First-principles data

formula	theory	remark	result
rhombohedral NaHF2(01-12) on a tetragonal SnO2(100) substrate	r2SCAN+rVV10	-	work of separation 1.17 J/m²; shortest distance across 2.18 Å; interface dipole -2.99 eV
Au(001)/NaCl(001) (rock salt structure) interface	r2SCAN+rVV10	this method failed a lab check: a work of adhesion's change between two substrates	work of separation 0.440 J/m²; work of adhesion (at most twice the metal's surface energy) 0.444 J/m²; contact angle 133 degrees
Pm-3m HfRu(111) on Fm-3m Cu(111)	r2SCAN+rVV10	-	work of separation 3.66 J/m²; shortest distance across 2.38 Å; contact potential -0.752 eV
I4/mmm Tb2O2Te(103) on R-3m Bi2Te2Se(0001)	r2SCAN+rVV10	-	work of separation 0.41 J/m²; shortest distance across 3.07 Å